Ba2SrCaSe4 [P2/m, monoclinic] by PBEsol → unit-cell volume 249.5 Å³, number of formula units Z 1
ErPdSb [F-43m, cubic] by PBEsol → unit-cell volume 276.5 Å³, number of atoms in the cell 12
LiLu2CuTe4 [P21/m, monoclinic] by r²SCAN+rVV10 → unit-cell volume (16 atoms) 430.2 Å³
anti-Ruddlesden-Popper Ca4Sb2O [I4/mmm, tetragonal] by r2SCAN → unit-cell volume 359.9 Å³, number of formula units Z 2
Ba2Ga2O5 [C2/m, monoclinic] by PBEsol → unit-cell volume 266.1 Å³, number of atoms in the cell 18
La2RuFeSi4 [Amm2, orthorhombic] by N12 → unit-cell volume 282.7 Å³, number of atoms in the cell 16, volume per atom 17.67 Å³
α-BaZrP2O8 by r²SCAN+D3(BJ) → unit-cell volume 354.7 Å³, number of formula units Z 2
Pr2ScPt2 [C2/m, monoclinic] by r2SCAN → unit-cell volume (20 atoms) 497.8 Å³
Mn2IrAu [P4/mmm, tetragonal] by r2SCAN → unit-cell volume (4 atoms) 60.00 Å³
HfNbPt2Si2 [Pmn21] by PBEsol → unit-cell volume (12 atoms) 183.8 Å³, volume per atom 15.32 Å³
GeNb2O6 [Cc, monoclinic] by r2SCAN → unit-cell volume 458.3 Å³, number of formula units Z 4
Yb6Cu16Al7 [Fm-3m, cubic] by r2SCAN → unit-cell volume (Z = 4) 1825 Å³
B2 ruthenium aluminide by rVV10 → unit-cell volume 27.64 Å³, number of atoms in the cell 2
Mg2Ga2S5 [P-3m1, trigonal] by sX-LDA → unit-cell volume (9 atoms) 173.9 Å³
RbPrHP3O10 [P-1, triclinic] by r2SCAN → unit-cell volume (Z = 2) 447.0 Å³
sodium carbide (NaC) [Immm, orthorhombic] by WC → unit-cell volume (8 atoms) 141.3 Å³